When CoBe3 [I4/mmm] is calculated with r2SCAN, the cell volume (8 atoms) is 66.56 Å³. When Y5Ni3 [P63/mcm] is calculated with r2SCAN, the cell volume is 361.3 Å³ and the number of formula units Z is 2.